Calculated properties

Compound  Space group  Method  Remark  Result
MnRh5Pd2  No. 139  r2SCAN meta-GGA  -  G 105 GPa; tensile modulus 273 GPa; transverse contraction ratio 0.30; volumetric mass density 11.6 g cm⁻³; bulk modulus 225 GPa; universal anisotropy index A^U 0.53
NbWCr2  No. 225  GGA-PBEsol  -  electronic density of states near the Fermi level (within about 0.2 eV) 0.606 states/eV per atom; average vF 5.208 10⁵ m/s
La2AuCu  No. 225  HSE06 hybrid DFT  -  c44 21.96 GPa; Poisson's ratio (Voigt–Reuss–Hill average) 0.338; speed of sound (longitudinal, polycrystalline) 3.241 km/s; S-wave velocity of the polycrystalline material 1.603 km/s; Debye temperature (elastic) 180.4 K
I4/m Ti4O5(100) on I41/amd HfSiO4(100)  -  r2SCAN+rVV10  this method failed a lab check: work of separation  W_sep 1.22 J m⁻²